AlTc4Ti [Cmmm, orthorhombic] by DFT (r2SCAN) => E_above_hull 0.0 meV/atom, energy of cohesion 6.04 eV atom⁻¹, N(EF) 0.38 per eV per atom, bare Sommerfeld coefficient 5.40 mJ/(mol K²), ρ_calc 9.05 g/cm3
Cr3Ti2TaP3 [Amm2, orthorhombic] by PBEsol+DMFT => Sommerfeld parameter γ 3.690 mJ/(mol K²)
Zn3Pt4Sr2Si [P-4m2, tetragonal] by DFT (r2SCAN) => E_above_hull 53 meV/atom, energy of cohesion 4.34 eV atom⁻¹, N(EF) 0.44 per eV per atom, bare Sommerfeld coefficient 10.4 mJ/(mol K²), ρ_calc 10.22 g/cm3, formation energy E_f calculated with spin–orbit coupling (SOC) -0.771 eV atom⁻¹
Si2Te3 [P-31m] by r²SCAN+rVV10 => vib. entropy (50 K) 30.5 J/(mol K), vib. entropy (100 K) 77.5 J/(mol K), vib. entropy (200 K) 144.5 J/(mol K), vib. entropy (298 K) 189.5 J/(mol K), vib. entropy (600 K) 273.5 J/(mol K), vib. entropy (1000 K) 336.0 J/(mol K)
Ru3Ti5 [P4/mmm, tetragonal] by PBEsol+DMFT => Sommerfeld parameter γ 15.336 mJ/(mol K²)
MoWGeSi3 [Amm2, orthorhombic] by PBEsol+DMFT => Sommerfeld parameter γ 1.152 mJ/(mol K²)
AuCaSrSb [F-43m, cubic] by PET-OMAD-S (machine-learned potential) => lowest optical phonon frequency at Γ (imaginary shown as negative) 44.83 cm^-1, directionally averaged linear coefficient of thermal expansion (CTE) at 300 K 23.94 ppm/°C, Grüneisen constant γ at 300 K 2.171, constant-pressure heat capacity (Cp) at 300 K 102.20 J/(mol K), entropy S at T = 298.15 K 196.52 J/(mol K)
amorphous Co45Fe21B34 (at.%) by DFT (r2SCAN) (remark: a learned potential made the glass) => vibrational contribution to the entropy at 300 K 2.60 k_B per atom, ZPVE 58.4 meV/atom
Rh2IrZn5 [I4/mmm] by DFT (r2SCAN) => E_above_hull 16 meV/atom, energy of cohesion 3.55 eV atom⁻¹, N(EF) 0.30 per eV per atom, bare Sommerfeld coefficient 5.60 mJ/(mol K²), ρ_calc 11.23 g/cm3, formation energy E_f calculated with spin–orbit coupling (SOC) -0.368 eV atom⁻¹
SnCr2TeO8 [Cmmm, orthorhombic] by r²SCAN+U => vib. entropy (50 K) 6 J/(mol K), vib. entropy (100 K) 32 J/(mol K), vib. entropy (200 K) 109 J/(mol K), vib. entropy (298 K) 184 J/(mol K), vib. entropy (600 K) 356 J/(mol K), vib. entropy (1000 K) 499 J/(mol K)
Zn4TiZr [F-43m, cubic], (001) biaxial strain, ε = +2.25% by PBEsol+DMFT => Sommerfeld parameter γ 39.888 mJ/(mol K²)
SrCeNi2Ge4 [Amm2] by DFT (r2SCAN) => E_above_hull 1 meV/atom, energy of cohesion 4.49 eV atom⁻¹, N(EF) 0.47 per eV per atom, bare Sommerfeld coefficient 8.80 mJ/(mol K²), ρ_calc 6.89 g/cm3
SnSr4Se5 [I4, tetragonal] by r²SCAN+rVV10 => Cv(50 K) 115 J/(mol K), Cv(100 K) 198 J/(mol K), Cv(200 K) 235 J/(mol K), Cv(298 K) 243 J/(mol K), Cv(600 K) 248 J/(mol K), Cv(1000 K) 249 J/(mol K)
Ga2Pt2PdLa [Cmmm, orthorhombic] by DFT (r2SCAN) => E_above_hull 40 meV/atom, energy of cohesion 5.14 eV atom⁻¹, N(EF) 0.38 per eV per atom, bare Sommerfeld coefficient 5.40 mJ/(mol K²), ρ_calc 11.72 g/cm3, formation energy E_f calculated with spin–orbit coupling (SOC) -0.946 eV atom⁻¹
Ga2Pd5Ba [Immm, orthorhombic] by DFT (r2SCAN) => E_above_hull 27 meV/atom, energy of cohesion 4.18 eV atom⁻¹, N(EF) 0.27 per eV per atom, bare Sommerfeld coefficient 5.20 mJ/(mol K²), ρ_calc 9.06 g/cm3
Ir3ZnIn2 [P4/mmm] by DFT (r2SCAN) => E_above_hull 62 meV/atom, energy of cohesion 4.78 eV atom⁻¹, N(EF) 0.20 per eV per atom, bare Sommerfeld coefficient 2.82 mJ/(mol K²), ρ_calc 15.41 g/cm3, formation energy E_f calculated with spin–orbit coupling (SOC) -0.149 eV atom⁻¹
Fe2LaP2 [I4/mmm, tetragonal] by DFT (r2SCAN) => vib. entropy (50 K) 12.0 J/(mol K), vib. entropy (100 K) 43.0 J/(mol K), vib. entropy (200 K) 100.5 J/(mol K), vib. entropy (298 K) 143.0 J/(mol K), vib. entropy (600 K) 225.5 J/(mol K), vib. entropy (1000 K) 288.0 J/(mol K)
AlNi7 [Fm-3m, cubic] by DFT (r2SCAN) => E_above_hull 23 meV/atom, energy of cohesion 4.71 eV atom⁻¹, N(EF) 1.03 per eV per atom, bare Sommerfeld coefficient 19.36 mJ/(mol K²), ρ_calc 8.45 g/cm3
Nb3S4 [P6_3/m, hexagonal] by DFT (r2SCAN) => superconducting energy gap 1.2 meV, relative spread of SC gap values 60 %, λL 160 nm, ξ 19 nm, Sommerfeld constant γ including the electron-phonon factor (1 + λ) 18 mJ/(K² mol of formula units), D(EF) including both spins 0.61 per eV per atom [measured: Sommerfeld coefficient 13.58 mJ/(mol K²)]
Mn2ZnO6 [P-31m, trigonal] by r²SCAN+U => E_above_hull 182 meV/atom, N(EF) 0.26 per eV per atom, bare Sommerfeld coefficient 5.58 mJ/(mol K²), ρ_calc 5.13 g/cm3
PtRh2Zr [P4/mmm, tetragonal] by DFT (r2SCAN) => E_above_hull 0.0 meV/atom, energy of cohesion 6.47 eV atom⁻¹, N(EF) 0.62 per eV per atom, bare Sommerfeld coefficient 5.84 mJ/(mol K²), ρ_calc 13.2 g/cm3, formation energy E_f calculated with spin–orbit coupling (SOC) -0.906 eV atom⁻¹
MgAgGa6 [Cmmm] by DFT (r2SCAN) => E_above_hull 137 meV/atom, energy of cohesion 2.63 eV atom⁻¹, N(EF) 0.35 per eV per atom, bare Sommerfeld coefficient 6.48 mJ/(mol K²), ρ_calc 6.29 g/cm3
Al3NiCo3 [R3m, rhombohedral] by PBEsol+DMFT => Sommerfeld parameter γ 47.600 mJ/(mol K²)
amorphous Si21Sb13Te66 (at.%) by r²SCAN+rVV10 (remark: a learned potential made the glass) => vibrational contribution to the entropy at 300 K 5.38 k_B per atom, ZPVE 25.7 meV/atom